Computed values

When Ca2 Cd1 O3 (P-3m1, #164) is calculated with PET-OMAD-S (machine-learned potential), the lowest optical phonon at the zone centre (negative if imaginary) is 110.8 cm⁻¹, the mean linear thermal expansion coefficient at 300 K is 12.66 10⁻⁶/K, the thermal expansion coefficient across the c axis at 300 K is 8.750 10⁻⁶/K, the thermal expansion coefficient along the c axis at 300 K is 20.47 10⁻⁶/K, the mean Grüneisen parameter at 300 K is 1.670 and the heat capacity at constant pressure at 300 K is 131.64 J/(mol K).